- Sr$_5$Ta$_4$O$_{15}$ (space group P$\bar{3}$m1): r2SCAN with the gap of HSE06, with independent particles highest principal refractive index at 450 nm 2.12